Computed values

compound & symmetry & theory & result \\
\hline
manganese neptunium bromide (MnNpBr6) & R-3, No. 148 & r2SCAN+U+rVV10 & electron mass (in the ab plane) 12 m_e; electron mass (along c) 4.2 m_e \\
Sn2GeSi & I-42d, No. 122 & r²SCAN & electron mass (in the ab plane) 0.033 m_e; electron mass (along c) 0.033 m_e \\
calcium lanthanum manganese oxide (CaLa2MnO6) & R-3, No. 148 & r2SCAN+U & electron mass (in the ab plane) 2.7 m_e; electron mass (along c) 2.6 m_e \\
thallium holmium telluride (TlHoTe2) & R-3m, No. 166 & r2SCAN+rVV10 & electron mass (in the ab plane) 0.38 m_e; electron mass (along c) 4.5 m_e \\
TlW(PO4)2 & P-1, No. 2 & r2SCAN+U & electron mass (at 15° from a) 1.5 m_e; electron mass (at 13° from the normal to the ac plane) 4.2 m_e; electron mass (at 8° from c) 9.1 m_e \\
lithium gold gallium sulfide (LiAuGa2S4) & I-4, No. 82 & r²SCAN & electron mass (in the ab plane) 0.22 m_e; electron mass (along c) 0.24 m_e \\
SrCa2(TeO3)3 & P2_1, No. 4 & r²SCAN & electron mass (along a) 1.4 m_e; electron mass (along b) 2.5 m_e \\
Na2MnGeCl6 & R3, No. 146 & r2SCAN+U & electron mass (in the ab plane) 2.3 m_e; electron mass (along c) 1.6 m_e \\
C7H6Cl2OS & P2_12_12_1, No. 19 & r2SCAN+rVV10 & electron mass (along c) 1.8 m_e; electron mass (along b) 3.8 m_e; electron mass (along a) 6.0 m_e \\
CoCO3 & Cmcm & r2SCAN+U & electron mass (along b) 9.0 m_e; electron mass (along a) 19 m_e; electron mass (along c) 34 m_e \\
Ba5(BO3)3Cl & C222_1, No. 20 & r²SCAN & electron mass (along c) 0.62 m_e; electron mass (along b) 0.71 m_e; electron mass (along a) 0.81 m_e \\
C11H9NO4 & P21 & r2SCAN+rVV10 & electron mass (at 2° from a) 9.2 m_e; electron mass (along b) 13 m_e; electron mass (at 2° from the normal to the ab plane) 27 m_e \\
calcium hafnium molybdenum oxide (Ca2HfMoO6) & P2_1/c, No. 14 & r2SCAN+U & electron mass (normal to the ab plane) 2.7 m_e \\
calcium sulfide (CaS) & P6_3/mmc, No. 194 & r²SCAN & electron mass (in the ab plane) 0.47 m_e; electron mass (along c) 0.76 m_e \\
TlBe2(BO3)F2 & R32 & r²SCAN & electron mass (in the ab plane) 0.75 m_e; electron mass (along c) 0.39 m_e \\
sodium erbium yttrium selenide (Na4ErY3Se8) & R-3m, No. 166 & r2SCAN+rVV10 & electron mass (in the ab plane) 0.50 m_e; electron mass (along c) 0.73 m_e \\
RbEr2Cu3Se5 & Cmcm & r²SCAN & electron mass (along a) 0.24 m_e; electron mass (along b) 1.1 m_e; electron mass (along c) 1.5 m_e \\
FrAsS3 & Immm & r2SCAN+rVV10 & electron mass (along a) 0.89 m_e; electron mass (along b) 1.3 m_e; electron mass (along c) 2.5 m_e \\
rubidium copper thorium sulfide (Rb2Cu2ThS4) & C2/m, No. 12 & r²SCAN & electron mass (along b) 0.69 m_e; electron mass (along c) 0.70 m_e; electron mass (normal to the bc plane) 33 m_e \\
chromium antimonate (CrSbO4) & Cmmm, No. 65 & r2SCAN+U & electron mass (along a) 0.56 m_e; electron mass (along b) 0.60 m_e; electron mass (along c) 0.63 m_e \\
Sr3AgBiO6 & R-3c & r²SCAN & electron mass (in the ab plane) 0.45 m_e; electron mass (along c) 0.44 m_e \\
RbFe2PdCl8 & C2/m & r2SCAN+U+rVV10 & electron mass (along b) 2.9 m_e; electron mass (along a) 13 m_e \\
sodium thallium bromide (Na5TlBr6) & C2/m, No. 12 & r2SCAN+rVV10 & electron mass (along b) 0.51 m_e; electron mass (at 3° from a) 0.53 m_e; electron mass (at 3° from the normal to the ab plane) 3.6 m_e \\
KCuMoCl6 & C2/c & r2SCAN+U+rVV10 & electron mass (along b) 15 m_e; electron mass (along [101]) 38 m_e \\
silver gallium vanadium oxide (AgGa2VO6) & C2/c, No. 15 & r²SCAN & electron mass (along b) 1.7 m_e; electron mass (at 4° from c) 2.8 m_e; electron mass (at 4° from the normal to the bc plane) 12 m_e \\
thallium magnesium mercury fluoride (Tl3MgHg2F9) & P-3m1, No. 164 & r²SCAN & electron mass (in the ab plane) 2.6 m_e; electron mass (along c) 1.8 m_e \\
sodium cerium cobalt fluoride (Na2CeCoF8) & P2/m, No. 10 & r2SCAN+U & electron mass (along a) 5.7 m_e \\
PuBr2F & P6_3/mmc, No. 194 & r2SCAN+rVV10 & electron mass (in the ab plane) 15 m_e \\
Li2MnGeBr6 & R3, No. 146 & r2SCAN+U+rVV10 & electron mass (in the ab plane) 2.4 m_e; electron mass (along c) 1.7 m_e \\
LuSe2Br2 & P-1, No. 2 & r2SCAN+rVV10 & electron mass (at 11° from c) 3.0 m_e; electron mass (at 6° from a) 4.0 m_e; electron mass (at 12° from the normal to the ac plane) 20 m_e \\
niobium ruthenium germanide (Nb2Ru3Ge2) & R3m, No. 160 & r²SCAN & electron mass (in the ab plane) 0.36 m_e; electron mass (along c) 0.26 m_e \\
rubidium calcium tin selenide (Rb2CaSn2Se4) & C2/m, No. 12 & r2SCAN+rVV10 & electron mass (along b) 0.16 m_e; electron mass (at 8° from the normal to the ab plane) 0.55 m_e; electron mass (at 8° from a) 1.8 m_e \\